First-principles data

r2SCAN+U predicts that LiFe4CrO8 (C2/m) has a mean atomic volume of 10 Å³/atom.

r²SCAN predicts that Sn4GeSe5 (I4) has a mean atomic volume of 27 Å³/atom.

r²SCAN predicts that Tl2Sb2O(PO4)2 (Pbcn) has a mean atomic volume of 19 Å³/atom.

SevenNet-0 (machine-learned potential) predicts that CdHg3S2Te2 (R3m) has a mean atomic volume of 32 Å³/atom.

r²SCAN predicts that CsLiS (P4/nmm) has a mean atomic volume of 26 Å³/atom.

r²SCAN gives Ta4Rh (I4/m) a mean atomic volume of 17 Å³/atom.

SOGGA gives PbSe2 (I4/mcm) (at 0.5 GPa) a mean atomic volume of 26 Å³/atom.

r2SCAN+rVV10 gives NpSe (Fm-3m) a mean atomic volume of 25 Å³/atom.

GGA-PBEsol predicts that InAlAsSb (Pmc2_1) has a mean atomic volume of 28 Å³/atom.

r²SCAN gives Mg2CoRuGe2 (Ibam) a mean atomic volume of 16 Å³/atom.

r²SCAN gives CdCr2SeS3 (Imm2) a mean atomic volume of 20 Å³/atom.

r²SCAN predicts that AuBe8Ge7As16 (I-4) has a mean atomic volume of 20 Å³/atom.

PET-OMat-S (machine-learned potential) predicts that Fe7Mn3 (P3m1) has a mean atomic volume of 10 Å³/atom.

r²SCAN predicts that K3Tl2O4 (C2/c) has a mean atomic volume of 21 Å³/atom.

r²SCAN predicts that MgNb5Ru6 (Immm) has a mean atomic volume of 16 Å³/atom.

r2SCAN+rVV10 gives C18H17BrO4 (P-1) a mean atomic volume of 10 Å³/atom.